As measured, InP (F-43m) has a hole mass of 0.4 m_e (sphalerite).
Task: estimate the r²SCAN+rVV10 result for zincblende indium(III) phosphide (F-43m).
Answer: electron DOS effective mass 0.080 mₑ, effective density of states for electrons at T = 300 K 5.7e+17 cm^-3, energy offset of the second conduction band from the first 3.20 eV, effective mass (holes) 0.47 mₑ, hole DOS effective mass 1.5 mₑ and VB effective density of states at 300 K 4.5e+19 cm^-3

Q: What does r²SCAN give for trizinc diborate (P-1)?
A: The electron DOS effective mass is 0.45 mₑ, the effective density of states for electrons at T = 300 K is 7.6e+18 cm^-3, the energy offset of the second conduction band from the first is 1.68 eV, the effective mass (holes) is 3.6 mₑ, the hole DOS effective mass is 6.6 mₑ and the VB effective density of states at 300 K is 4.3e+20 cm^-3.

Q: What does r²SCAN give for KFeTiS3 (Cmcm)?
A: The electron DOS effective mass is 3.5 mₑ, the effective density of states for electrons at T = 300 K is 1.7e+20 cm^-3, the CB1–CB2 separation within the CBM spin channel is 0.00 eV, the effective mass (holes) is 1.2 mₑ, the hole DOS effective mass is 5.0 mₑ and the VB effective density of states at 300 K is 2.8e+20 cm^-3.

Q: What does r²SCAN give for Ba4HfO6 (R-3c)?
A: The electron DOS effective mass is 3.3 mₑ, the effective density of states for electrons at T = 300 K is 1.5e+20 cm^-3, the energy offset of the second conduction band from the first is 0.28 eV, the effective mass (holes) is 1.5 mₑ, the hole DOS effective mass is 1.6 mₑ and the VB effective density of states at 300 K is 5.1e+19 cm^-3.

Q: What does r²SCAN+rVV10 give for RbCd2Cl5 (Cmcm)?
A: The electron DOS effective mass is 0.46 mₑ, the effective density of states for electrons at T = 300 K is 7.9e+18 cm^-3, the energy offset of the second conduction band from the first is 0.55 eV, the effective mass (holes) is 1.4 mₑ, the hole DOS effective mass is 4.1 mₑ and the VB effective density of states at 300 K is 2.1e+20 cm^-3.

Task: estimate the r²SCAN+rVV10 result for ordered Ba0.75Ca0.25Se (Cmmm).
Answer: electron DOS effective mass 0.59 mₑ, effective density of states for electrons at T = 300 K 1.1e+19 cm^-3, energy offset of the second conduction band from the first 0.07 eV, effective mass (holes) 0.77 mₑ, hole DOS effective mass 1.9 mₑ and VB effective density of states at 300 K 6.7e+19 cm^-3

Q: What does r²SCAN+rVV10 give for K4AgBr6 (P4/mnc)?
A: The electron DOS effective mass is 1.7 mₑ, the effective density of states for electrons at T = 300 K is 5.4e+19 cm^-3, the CB1–CB2 separation within the CBM spin channel is 0.00 eV, the effective mass (holes) is 0.55 mₑ, the hole DOS effective mass is 3.5 mₑ and the VB effective density of states at 300 K is 1.6e+20 cm^-3.

Q: What does r²SCAN give for LaWO4Br (C2/m)?
A: The electron DOS effective mass is 1.7 mₑ, the effective density of states for electrons at T = 300 K is 5.6e+19 cm^-3, the energy offset of the second conduction band from the first is 0.13 eV, the effective mass (holes) is 1.3 mₑ, the hole DOS effective mass is 8.9 mₑ and the VB effective density of states at 300 K is 6.7e+20 cm^-3.

Q: What does r²SCAN+rVV10 give for Li2Ba4Cd3As6 (Cmcm)?
A: The electron DOS effective mass is 0.93 mₑ, the effective density of states for electrons at T = 300 K is 2.3e+19 cm^-3, the energy offset of the second conduction band from the first is 0.00 eV, the effective mass (holes) is 0.52 mₑ, the hole DOS effective mass is 1.1 mₑ and the VB effective density of states at 300 K is 2.9e+19 cm^-3.

Task: estimate the r²SCAN result for Li2ScPuSe4 (P2/m).
Answer: electron DOS effective mass 13 mₑ, effective density of states for electrons at T = 300 K 1.2e+21 cm^-3, CB1–CB2 separation within the CBM spin channel 0.08 eV, separation between E_c↑ and E_c↓ 0.34 eV, effective mass (holes) 0.58 mₑ and hole DOS effective mass 1.1 mₑ

Task: estimate the r²SCAN result for CuCrZrS4 (Cm).
Answer: electron DOS effective mass 1.4 mₑ, effective density of states for electrons at T = 300 K 4e+19 cm^-3, CB1–CB2 separation within the CBM spin channel 0.09 eV, effective mass (holes) 1.3 mₑ, hole DOS effective mass 1.4 mₑ and VB effective density of states at 300 K 4e+19 cm^-3

Q: What does r²SCAN give for K4CoIr3S8 (R-3m)?
A: The electron DOS effective mass is 2.1 mₑ, the effective density of states for electrons at T = 300 K is 7.4e+19 cm^-3, the energy offset of the second conduction band from the first is 0.28 eV, the effective mass (holes) is 1.5 mₑ, the hole DOS effective mass is 5.5 mₑ and the VB effective density of states at 300 K is 3.2e+20 cm^-3.

Q: What does r²SCAN+rVV10 give for AgInSnTe4 (I-4)?
A: The electron DOS effective mass is 0.49 mₑ, the effective density of states for electrons at T = 300 K is 8.5e+18 cm^-3, the energy offset of the second conduction band from the first is 0.42 eV, the effective mass (holes) is 0.46 mₑ, the hole DOS effective mass is 1.1 mₑ and the VB effective density of states at 300 K is 3.1e+19 cm^-3.

Task: estimate the r²SCAN+rVV10 result for C5HBrClN3S (P2_1/c).
Answer: electron DOS effective mass 5.0 mₑ, effective density of states for electrons at T = 300 K 2.8e+20 cm^-3, energy offset of the second conduction band from the first 0.00 eV, effective mass (holes) 6.0 mₑ, hole DOS effective mass 5.1 mₑ and VB effective density of states at 300 K 2.9e+20 cm^-3

Task: estimate the r²SCAN+rVV10 result for Tl3CmS3 (P2_1/m).
Answer: electron DOS effective mass 0.56 mₑ, effective density of states for electrons at T = 300 K 1e+19 cm^-3, CB1–CB2 separation within the CBM spin channel 0.00 eV, effective mass (holes) 0.56 mₑ, hole DOS effective mass 1.1 mₑ and VB effective density of states at 300 K 3.1e+19 cm^-3

Q: What does r²SCAN give for Sr2ZrSnO6 (P2_1/c)?
A: The electron DOS effective mass is 0.68 mₑ, the effective density of states for electrons at T = 300 K is 1.4e+19 cm^-3, the energy offset of the second conduction band from the first is 0.00 eV, the effective mass (holes) is 3.2 mₑ, the hole DOS effective mass is 9.4 mₑ and the VB effective density of states at 300 K is 7.2e+20 cm^-3.

Task: estimate the r²SCAN+rVV10 result for Ag2CdSiTe2Se2 (Fmm2).
Answer: electron DOS effective mass 0.11 mₑ, effective density of states for electrons at T = 300 K 9.2e+17 cm^-3, energy offset of the second conduction band from the first 1.35 eV, effective mass (holes) 0.62 mₑ, hole DOS effective mass 1.1 mₑ and VB effective density of states at 300 K 3.1e+19 cm^-3

Q: What does r²SCAN give for K4Tl3ScO8 (R-3m)?
A: The electron DOS effective mass is 0.35 mₑ, the effective density of states for electrons at T = 300 K is 5.2e+18 cm^-3, the energy offset of the second conduction band from the first is 1.92 eV, the effective mass (holes) is 2.0 mₑ, the hole DOS effective mass is 2.0 mₑ and the VB effective density of states at 300 K is 7.4e+19 cm^-3.

Task: estimate the r²SCAN result for RbKCl2F2 (I4mm).
Answer: electron DOS effective mass 2.5 mₑ, effective density of states for electrons at T = 300 K 9.9e+19 cm^-3, energy offset of the second conduction band from the first 2.83 eV, effective mass (holes) 3.6 mₑ, hole DOS effective mass 11 mₑ and VB effective density of states at 300 K 9.5e+20 cm^-3

Q: What does r²SCAN give for breathing pyrochlore CuGaCr4S8?
A: The electron DOS effective mass is 0.46 mₑ, the effective density of states for electrons at T = 300 K is 8e+18 cm^-3, the CB1–CB2 separation within the CBM spin channel is 0.59 eV, the effective mass (holes) is 2.6 mₑ, the hole DOS effective mass is 5.2 mₑ and the VB effective density of states at 300 K is 3e+20 cm^-3.

Q: What does r²SCAN give for LaTeO4Cl (C2/m)?
A: The electron DOS effective mass is 2.0 mₑ, the effective density of states for electrons at T = 300 K is 7.3e+19 cm^-3, the energy offset of the second conduction band from the first is 0.22 eV, the effective mass (holes) is 2.2 mₑ, the hole DOS effective mass is 9.7 mₑ and the VB effective density of states at 300 K is 7.6e+20 cm^-3.

Task: estimate the r²SCAN result for YAgSe2 (Cm).
Answer: electron DOS effective mass 0.25 mₑ, effective density of states for electrons at T = 300 K 3.2e+18 cm^-3, energy offset of the second conduction band from the first 0.41 eV, effective mass (holes) 0.49 mₑ, hole DOS effective mass 1.2 mₑ and VB effective density of states at 300 K 3.4e+19 cm^-3

Task: estimate the r²SCAN+rVV10 result for Bi4SnS7 (Cm).
Answer: electron DOS effective mass 0.62 mₑ, effective density of states for electrons at T = 300 K 1.2e+19 cm^-3, energy offset of the second conduction band from the first 0.22 eV, effective mass (holes) 0.71 mₑ, hole DOS effective mass 1.7 mₑ and VB effective density of states at 300 K 5.5e+19 cm^-3

Q: What does r²SCAN+U give for CaFeTi(PO4)3 (R3c)?
A: The electron DOS effective mass is 20 mₑ, the effective density of states for electrons at T = 300 K is 2.2e+21 cm^-3, the CB1–CB2 separation within the CBM spin channel is 0.05 eV, the effective mass (holes) is 2.2 mₑ, the hole DOS effective mass is 2.5 mₑ and the VB effective density of states at 300 K is 9.9e+19 cm^-3.